crystal; space group; system; theory; remark; result
orthorhombic YPtCu intermetallic; Pnma; (210) surface; DFT-r2SCAN; -; electron work function 3.53 eV
YSc2N3; Immm; -; DFT-r2SCAN; -; "RMS atomic displacement (Y, a axis, 298 K) 0.053 Å; rms displacement u_rms of Y along [010] at T = 298 K 0.053 Å; rms displacement of Y along c at 298 K 0.057 Å; RMS atomic displacement (Sc, a axis, 298 K) 0.063 Å; rms displacement u_rms of Sc along [010] at T = 298 K 0.065 Å; rms displacement of Sc along c at 298 K 0.060 Å"
NbV2O3; P4/mmm; -; DFT-r2SCAN; -; "D_calc 6.10 g/cc; ΔE vs. competing phases 71 meV per atom; cohesive energy 6.23 eV atom⁻¹; electronic density of states at the Fermi level N(E_F) 0.60 per eV per atom"
tetragonal ScMgSn4 intermetallic; I4/mcm; -; DFT-r2SCAN; -; "nearest-neighbour bond length d(Mg–Sn) 2.98 Å; nearest-neighbour bond length d(Sc–Sn) 3.10 Å"
Ti3Fe8Ge; R3m; -; DFT-r2SCAN; -; "4p-projected electron count per Ge site in the occupied bands 3.3; centre of gravity of the occupied Ge 4p states with respect to the Fermi energy -3.98 eV"
Y6AuIn5; Cmmm; -; DFT-r2SCAN; -; "450 nm reflectance 57 %; 550 nm reflectance 56 %; 633 nm reflectance 58 %; 650 nm reflectance 58 %"
tetragonal RbNaMgSb (rubidium sodium magnesium antimonide); P4/nmm; -; DFT-r2SCAN; -; "spectral width of the transparent region above the lowest plasmon frequency 0.59 eV; hyperbolic bandwidth 0.76 eV; metric chroma (C*) 7; CIELAB lightness 63; a* value -4; b* value -6"
cubic Ba2IrPtO6 (barium iridium platinum oxide); Fm-3m; -; PBEsol+U; "not the ground state; doubtful: a missing or small moment may come from starting with too little spin, or none"; net magnetic moment μ 0.00 Bohr magnetons per atom
Al2Ga2Sb3As; P3m1; -; DFT-PBEsol; -; minimum optical phonon frequency ω_min at the Γ point (imaginary modes negative) 36.38 cm-1
tetragonal Ti4CrFe3 intermetallic; P4/mmm; -; DFT-r2SCAN; -; "stiffness matrix element C11 364 GPa; stiffness matrix element C12 79.7 GPa; stiffness matrix element C13 97.4 GPa; stiffness matrix element C33 324 GPa; stiffness matrix element C44 86.5 GPa; stiffness matrix element C66 80.1 GPa"
MgCuAs; P4/nmm; -; DFT-r2SCAN; -; "m_e* (∥ ab) 0.43 m_e; effective mass of electrons along the crystallographic c axis 0.34 m_e"
hexagonal TbAgSn intermetallic; P63mc; -; DFT-r2SCAN; -; N(E_F) with SOC 0.12 per eV per atom